DFT results

## VFeSb (space group P6₃/mmc)
r2SCAN meta-GGA results
conventional cell volume: 90.00 Å³
number of atoms in the cell: 6

## Fe₂₈Ga₅Te₈ (space group P4/m)
r2SCAN meta-GGA results
conventional cell volume (41 atoms): 735.9 Å³